First-principles data

compound & space group & functional & result \\
\hline
Ca8Bi3SbO2 & Amm2 & r²SCAN & volume of the conventional unit cell 738.5 Å³; number of formula units Z 2 \\
SnHfSSe3 & Cm & rev-vdW-DF2 & unit cell volume (12 atoms) 303.1 Å³ \\
CuF2O2PbSr & No. 63 & r²SCAN & unit cell volume 412.6 Å³; number of formula units Z 4 \\
AuSe & No. 12 & r²SCAN & unit-cell volume (Z = 4) 200.4 Å³ \\